Computed values

compound; symmetry; method; result
Si2Te3; P-31m; r2SCAN+rVV10; "L* value 71; CIELAB a* (+ red, − green) -1; CIELAB b* -5; CIELAB chroma C* 5"
Al2BaO6Ti; R-3; PBEsol; volume 13.3 A^3/atom